r²SCAN+SOC gives spinel MnFe2O4 (No. 227) a magnetic polarization J (spin only) of 0.75 T. When it is measured, the saturation magnetisation is 0.503 T (jacobsite).
EV93 predicts that orthorhombic CsBeCl3 (No. 36) has a hole effective mass (harmonic mean over directions) of 2.627 m_e.
r²SCAN+U predicts that CeCrTiO6 (P42nm) has a spontaneous magnetization of 0.22 T.
r2SCAN meta-GGA gives tetragonal UNiSb2 (No. 129) a mass density of 10 g/cm3.
r2SCAN meta-GGA gives cubic Ca2Ta2O6F (No. 227) an imaginary part of the interband dielectric function at 3 eV of 0.21 and an imaginary part of the interband dielectric function at 5 eV of 3.7.
r²SCAN+rVV10 shifted to the HSE06 gap predicts that C2H12Cl4N6Zn (P-1) has a refractive index at 589 nm in a direction 25° from the a axis of 1.63, a refractive index at 589 nm at 22° to the c axis of 1.66 and an index of refraction at 589 nm along a principal axis tilted 11° from b of 1.71.
r²SCAN with HSE06 band edges gives interstitial N in zinc-blende GeSi (F-43m) a ZPL (h⁺ capture at q = -1) of 0.62 eV, a dFC (hole capture, initial charge state -1) of 0.20 eV, an average vibrational quantum for hole capture by a center of charge -1 of 33 meV, a HR factor S, lower limit (h⁺ capture, charge state -1) of 6.1, a classical NMP hole-capture barrier (initial charge state -1) of 0.22 eV and a PL peak position for radiative hole capture by the -1 charge state of 0.42 eV.
r2SCAN meta-GGA gives SrAgTeF (P4/nmm) a mass density of 6.24 g/cm3, a decomposition energy ΔEd (compound minus competing phases) of -16 meV atom⁻¹ and a cohesive energy per atom of 4.11 eV atom⁻¹.
r²SCAN+rVV10 gives I4/mcm Zr2Si(101) on Fm-3m ScB12(100) a work of separation of 4.01 J m-2, a shortest interatomic distance across the interface of 2.03 angstrom and a work function of Zr2Si minus that of ScB12 of -1.74 eV.
r2SCAN meta-GGA gives orthorhombic LaMg4Ag (No. 51) (remark: metallic, and in good metals electrons carry most of the heat) a B/G of 1.97, a longitudinal elastic wave velocity (vl) of 4.46 km s⁻¹, a transverse elastic wave velocity vt of 2.45 km s⁻¹, a mean sound velocity vm of 2.73 km s⁻¹, a Debye characteristic temperature of 279 K and a minimum lattice contribution to the thermal conductivity of 0.61 W m⁻¹ K⁻¹.
r²SCAN with HSE06 band edges predicts that the point defect V_Te in tetragonal SrCuTeF (No. 129) (in the growth that favours it most) (remark: further charges may be stable) has an energy of formation for net charge +2 with the electron chemical potential at the VBM of 1.76 eV, an energy of formation for net charge +1 with the electron chemical potential at the VBM of 2.85 eV, an energy of formation for net charge 0 with the electron chemical potential at the VBM of 2.45 eV, an energy of formation for net charge -1 with the electron chemical potential at the VBM of 4.27 eV and an energy of formation for net charge -2 with the electron chemical potential at the VBM of 6.24 eV.
r²SCAN+rVV10 with HSE06 band edges gives the AlInP2 (100) (P-4m2) [zincblende (110)]/IrP3 (110) (Im-3) interface a valence band offset ΔEv (positive if lower in IrP3) of -1.53 eV and a conduction band offset ΔEc (positive if lower in IrP3) of -0.04 eV.
r2SCAN meta-GGA gives Cu3Ag (P4/nmm) a maximum ρλ over the transport axes of 8.46 ×10⁻¹⁶ Ω m².
r²SCAN+rVV10 gives monoclinic RbCrP2Se3S4 (No. 5) a distance to the convex hull of 2 meV atom⁻¹, a cohesive energy per atom of 3.56 eV atom⁻¹ and a mass density of 3.32 g/cm3.
DFT (PBEsol) gives the neutral point defect V_Zn (site 5 of 5) in orthorhombic Cd3Zn5Se8 (No. 25) (32-atom cell, from the pure elements) an energy of formation of 3.32 eV.
DFT (PBEsol) gives tetragonal GdCo2B2 (No. 139) a calculated band-gap energy of 0.00 eV.